DFT results

ZrHf2ScP4 (space group No. 10) / r²SCAN (remark: metallic, and in good metals electrons carry most of the heat) / bulk over shear modulus: 1.64 / longitudinal sound speed: 5.91 km/s / transverse sound speed: 3.43 km/s / mean sound speed: 3.81 km/s / Debye temperature: 431 K / minimum lattice thermal conductivity: 1.0 W/(m K)
LaMo2B6 (space group Immm) / r²SCAN (remark: metallic, and in good metals electrons carry most of the heat) / bulk over shear modulus: 1.46 / longitudinal sound speed: 8.16 km/s / transverse sound speed: 4.89 km/s / mean sound speed: 5.41 km/s / Debye temperature: 730 K / minimum lattice thermal conductivity: 2.1 W/(m K)
Al3ZnY3 (space group No. 12) / r²SCAN (remark: metallic, and in good metals electrons carry most of the heat) / bulk over shear modulus: 1.48 / longitudinal sound speed: 5.61 km/s / transverse sound speed: 3.35 km/s / mean sound speed: 3.70 km/s / Debye temperature: 386 K / minimum lattice thermal conductivity: 0.84 W/(m K)
AlCuBi2S5 (space group No. 36) / r²SCAN / bulk over shear modulus: 1.53 / longitudinal sound speed: 3.05 km/s / transverse sound speed: 1.80 km/s / mean sound speed: 2.00 km/s / Debye temperature: 212 K / minimum lattice thermal conductivity: 0.47 W/(m K)
Zn4Te3Se (space group No. 215) / r2SCAN+rVV10 / bulk over shear modulus: 2.12 / longitudinal sound speed: 4.00 km/s / transverse sound speed: 2.15 km/s / mean sound speed: 2.40 km/s / Debye temperature: 239 K / minimum lattice thermal conductivity: 0.52 W/(m K)
Pt2Pd6W (space group No. 12) / r²SCAN (remark: metallic, and in good metals electrons carry most of the heat) / bulk over shear modulus: 2.71 / longitudinal sound speed: 4.71 km/s / transverse sound speed: 2.34 km/s / mean sound speed: 2.63 km/s / Debye temperature: 317 K / minimum lattice thermal conductivity: 0.86 W/(m K)
Zn2Cu2Ba3P4 (space group No. 164) / r²SCAN / bulk over shear modulus: 1.55 / longitudinal sound speed: 4.75 km/s / transverse sound speed: 2.80 km/s / mean sound speed: 3.10 km/s / Debye temperature: 326 K / minimum lattice thermal conductivity: 0.72 W/(m K)
Zr2Cu5Zn5 (space group Pmmm) / r²SCAN (remark: metallic, and in good metals electrons carry most of the heat) / bulk over shear modulus: 1.97 / longitudinal sound speed: 5.33 km/s / transverse sound speed: 2.93 km/s / mean sound speed: 3.27 km/s / Debye temperature: 401 K / minimum lattice thermal conductivity: 1.1 W/(m K)
olivine-type ZnNa2Cl4 / r²SCAN / bulk over shear modulus: 2.24 / longitudinal sound speed: 3.59 km/s / transverse sound speed: 1.90 km/s / mean sound speed: 2.12 km/s / Debye temperature: 216 K / minimum lattice thermal conductivity: 0.48 W/(m K)
SrCa3Pd8 (space group R3m) / r²SCAN (remark: metallic, and in good metals electrons carry most of the heat) / bulk over shear modulus: 2.69 / longitudinal sound speed: 4.44 km/s / transverse sound speed: 2.21 km/s / mean sound speed: 2.48 km/s / Debye temperature: 276 K / minimum lattice thermal conductivity: 0.69 W/(m K)
Ni3Hf2Si (space group No. 194) / r²SCAN (remark: metallic, and in good metals electrons carry most of the heat) / bulk over shear modulus: 1.92 / longitudinal sound speed: 5.35 km/s / transverse sound speed: 2.96 km/s / mean sound speed: 3.30 km/s / Debye temperature: 411 K / minimum lattice thermal conductivity: 1.1 W/(m K)
Zn9ZrHf2 (space group No. 166) / r²SCAN (remark: metallic, and in good metals electrons carry most of the heat) / bulk over shear modulus: 1.93 / longitudinal sound speed: 4.69 km/s / transverse sound speed: 2.60 km/s / mean sound speed: 2.90 km/s / Debye temperature: 345 K / minimum lattice thermal conductivity: 0.88 W/(m K)
InSbS4 (space group No. 74) / r²SCAN / bulk over shear modulus: 1.63 / longitudinal sound speed: 4.22 km/s / transverse sound speed: 2.45 km/s / mean sound speed: 2.72 km/s / Debye temperature: 280 K / minimum lattice thermal conductivity: 0.61 W/(m K)
Sb4P6Se18 (space group No. 14) / r2SCAN+rVV10 / bulk over shear modulus: 1.70 / longitudinal sound speed: 2.93 km/s / transverse sound speed: 1.68 km/s / mean sound speed: 1.87 km/s / Debye temperature: 186 K / minimum lattice thermal conductivity: 0.39 W/(m K)
PtFe2Ge (space group No. 123) / r²SCAN (remark: metallic, and in good metals electrons carry most of the heat) / bulk over shear modulus: 3.61 / longitudinal sound speed: 4.48 km/s / transverse sound speed: 2.02 km/s / mean sound speed: 2.27 km/s / Debye temperature: 284 K / minimum lattice thermal conductivity: 0.83 W/(m K)
ThRb2Si3O9 (space group No. 176) / r²SCAN / bulk over shear modulus: 1.82 / longitudinal sound speed: 4.73 km/s / transverse sound speed: 2.67 km/s / mean sound speed: 2.97 km/s / Debye temperature: 347 K / minimum lattice thermal conductivity: 0.87 W/(m K)